r2SCAN+rVV10 predicts that hexagonal NbSe₂(0001) grown on cubic TaIr₃(111) has a work of separation of 1.97 J/m², a shortest distance across of 2.51 Å and a contact potential of 0.46 eV.

r2SCAN predicts that Ag₃SbO₄ (P4₁22, No. 91) has a lowest frequency by r2SCAN among the optical phonons at the zone's centre and the waves that double the cell of -23 cm⁻¹.

r2SCAN predicts that RuCr (Cmmm, No. 65) has a shear modulus of 97.1 GPa, a Young's modulus of 251 GPa, a Poisson ratio of 0.29, a density of 9.78 g/cm³, a hydrostatic bulk modulus of 200 GPa and a universal anisotropy index of 1.1.

r2SCAN predicts that LuEu₂S₃ (P3̄m1, No. 164) has an electrons per atom (filled shells, Eu 5d) of 1.6, an electrons per atom (filled shells, Eu 4f) of 6.9, a band centre from the Fermi level (filled shells, Eu 4f) of -0.65 eV, an electrons per atom (filled shells, Lu 5d) of 2.0, an electrons per atom (filled shells, Lu 4f) of 14 and a band centre from the Fermi level (filled shells, Lu 4f) of -6.39 eV.

PET-MAD-S 1.6 (machine-learned potential) gives Cr₆N (P3̄1m, No. 162) a volume of 11 Å³/atom.

r2SCAN+rVV10 gives PaAg₂Tl₂Se₄ (C2/m, No. 12) a nearest neighbours (Ag–Se) of 2.66 Å, a nearest neighbours (Pa–Se) of 2.88 Å and a nearest neighbours (Tl–Se) of 3.16 Å.

r2SCAN+rVV10 predicts that RuSF₂ (P3₁21, No. 152) has a formation energy of -1.3 eV/atom.

r2SCAN predicts that Ni₆LiSi₆ (P6/mmm, No. 191) has an absorption of a small sphere in water (400 to 700 nm) of 15 μm²/μm³ and an absorption of a small sphere in water (700 to 1350 nm) of 4.9 μm²/μm³.

r2SCAN predicts that the (11-20) surface of Y3Sc3NiTe2 (P-62m) (ending in 2 Sc over NiTe2) has a work function of 2.9 eV.

PBEsol gives SnNa₂BeS₄ (I4̄, No. 82) (remark: without LO-TO splitting) a highest zone-center phonon frequency of 537 cm-1.

r2SCAN predicts that RhNiMgSb (F4̄3m, No. 216) has a formation energy of -0.3 eV/atom.

SCAN+rVV10 predicts that Ti3Zn2Ga (P4/mmm) has a formation energy of -0.4 eV/atom.